| Formula | Space group | Case | Functional | Remark | Result |
|---|---|---|---|---|---|
| Ba3SrPt | C2/m | - | r2SCAN+rVV10 | metallic, and in good metals electrons carry most of the heat | B/G ratio 2.35; longitudinal acoustic velocity 2.07 km s⁻¹; shear wave velocity 1.08 km s⁻¹; vm 1.21 km s⁻¹; Debye temperature (ΘD) 97 K; κph,min 0.17 W m⁻¹ K⁻¹ |
| 4H-SiC | P63mc | F on C's site next to interstitial N | r2SCAN | F_C–N_i(+2) can rearrange into a lower defect; F_C–N_i can rearrange into a lower defect | double donor level (2+/+) above Ev -0.42 eV |
| Y6PdBr10 | P-1 | - | HSE06+SOC | - | Seebeck coefficient α (undoped, direction of maximum σ, T = 600 K) -307 uV/K; Seebeck coefficient α (undoped, direction of maximum σ, T = 900 K) -287 uV/K; intrinsic Seebeck coefficient along the second most conductive axis at 600 K -263 uV/K; intrinsic Seebeck coefficient along the second most conductive axis at 900 K -263 uV/K; intrinsic Seebeck coefficient along the least conductive principal axis at 600 K -322 uV/K; intrinsic Seebeck coefficient along the least conductive principal axis at 900 K -284 uV/K |
| Y3TiGa12 | P4/mmm | - | r2SCAN | - | CIE L* 85; CIELAB a* 0.00; CIELAB yellow-blue coordinate b* 0.00; C* 0.00 |
| non-crystalline Zn0.58In0.18W0.13Zr0.11O1.46 | - | - | r2SCAN with HSE06's shift | a learned potential made the glass | n(633 nm) 2.085 |
| YBiTeO6 | P-31c | - | r2SCAN | - | elastic stiffness constant C11 253 GPa; elastic stiffness constant C12 124 GPa; elastic stiffness constant C13 91.4 GPa; elastic stiffness constant C33 129 GPa; elastic stiffness constant C44 69.8 GPa; elastic stiffness constant C15 12.0 GPa |
| Sr15Cu8SnO24 | P1 | - | r2SCAN+U | - | D_calc 5.54 g/cm^3; energy relative to the most stable decomposition products 67 meV atom⁻¹ |
| CrSbSe | P213 | - | r2SCAN | - | average spin moment ms per Cr site including the moments it induces 3 μ_B |
| MgGa4O7 | C2/c | - | r2SCAN shifted to the HSE06 gap | - | a-axis refractive index at 589 nm 1.74; refractive index along the b axis at 589 nm 1.77; index of refraction at 589 nm for light polarized perpendicular to the ab-plane 1.78 |
| SrMo6Te6 | P-6 | - | r2SCAN | - | bulk modulus B0 39 GPa |
| CaFe3O5 | Cmcm | at 600 K | r2SCAN+U | - | cubic force at classical thermal amplitudes (% of harmonic) 23; 100 × τ_4ph⁻¹/τ_total⁻¹ for heat-carrying modes 15; off-diagonal contribution to lattice thermal conductivity in percent 26 |
| Bi2Mo2O7 | Fd-3m | - | r2SCAN+rVV10 | - | maximum local moment m_max 1.14 μ_B; net magnetization 0.33 T; Fermi-level spin polarization magnitude 100 %; ferromagnetic stabilization energy relative to the lowest competing magnetic order 13.8 meV per magnetic atom |
| CuMgPtO4 | Imma | - | r2SCAN | - | energy above the ground-state hull 46 meV atom⁻¹; energy of cohesion 4.56 eV per atom; D_calc 7.33 g/cm^3; heat of formation with spin-orbit effects included -1.338 eV per atom |
| SrBiSe2F | P4/nmm | - | r2SCAN+rVV10 | - | mn* parallel to the (001) plane 0.12 m₀; electron effective mass along c 14 m₀ |
| HgBiSb | P21/m | - | r2SCAN+rVV10 | - | abs(CQ) for Sb 74.3 MHz; highest Sb NQR frequency 20.4 MHz |
| Te2As2Se | R-3m | - | r2SCAN+D3(BJ) | - | frequency of the lowest Γ-point optical mode (negative values denote imaginary frequencies) 51.82 cm⁻¹ |